{"compound": "Pd5AlP(112) surface", "space_group": "P4/mmm, no. 123", "method": "RPBE", "adsorption energy of C by RPBE [eV]": 3.17, "adsorption energy of CH3 by RPBE [eV]": 0.98, "adsorption energy of C less that of CH3 by RPBE [eV]": 2.19}